First-principles data

PbGd15O24 (#2) was studied in r2SCAN meta-GGA, where its conventional cell volume (Z = 2) equals 1265 Å³.
InBi (indium bismuthide) (#71) was studied in PET-OMat-S (machine-learned potential), where its conventional cell volume equals 122.3 Å³ and its number of atoms in the cell equals 4.
Within HSE06 hybrid DFT, NbCu2Au15In2 (#12) is found to have a conventional cell volume of 692.8 Å³, a number of atoms in the cell of 40 and a volume per atom of 17.32 Å³.
Cs2TlInCl6 (#225) was studied in r2SCAN+rVV10, where its conventional cell volume (40 atoms) equals 1324 Å³.
Within PET-OMAD-S (machine-learned potential), hafnium nickel tin half-Heusler is found to have a conventional cell volume (12 atoms) of 220.6 Å³.
Sc2Fe3Sn (#164) was studied in r2SCAN meta-GGA, where its conventional cell volume (Z = 1) equals 99.96 Å³.
Bi2ZnZrO6 (#146) was studied in r2SCAN meta-GGA, where its conventional cell volume (hexagonal axes, 30 atoms) equals 414.3 Å³.
Within MACE-MPA-0 (machine-learned potential), ordered LiMg0.5Hg0.5F3 (#146) is found to have a conventional cell volume (hexagonal axes, 30 atoms) of 358.2 Å³ and a volume per atom of 11.94 Å³.
Within MACE-MPA-0 (machine-learned potential), güggenite (MgCu2O3) is found to have a conventional cell volume of 124.6 Å³ and a number of formula units Z of 2.
Within r2SCAN meta-GGA, InGa3Al2N6 (#21) is found to have a conventional cell volume (24 atoms) of 280.1 Å³.
Within r2SCAN+rVV10, La2SnO5 (#62) is found to have a conventional cell volume (Z = 4) of 519.4 Å³ and a volume per atom of 16.23 Å³.
Within MACE-MPA-0 (machine-learned potential), Y6NbO12 (#148) is found to have a conventional cell volume (hexagonal axes) of 797.8 Å³ and a number of atoms in the cell of 57.